According to r²SCAN with HSE06 band edges, the Na interstitial in cassiterite (SnO2) (in the growth environment that most promotes this defect) has a formation energy (charge +1, Fermi level at VBM) of -0.66 eV and a formation energy (charge 0, Fermi level at VBM) of 2.16 eV.
At the HSE06 level, the H interstitial in wurtzite BeO shows a (+/−) defect level above the top of the valence band of 5.51 eV and a (+/−) defect level below the bottom of the conduction band of 4.07 eV.
At the r²SCAN level, tetragonal WPt9Cu2 [P4/mmm] shows an average QTAIM atomic volume of W of 12.2 Å3, an average QTAIM atomic volume of Pt of 16.0 Å3 and an average QTAIM atomic volume of Cu of 10.1 Å3.
At the r²SCAN+rVV10 level, orthorhombic MoO3(100) with a cubic InSb(110) overlayer shows an interfacial work of separation of 0.261 J m⁻², a shortest interatomic distance across the interface of 2.06 angstrom and an interfacial dipole of -2.09 eV.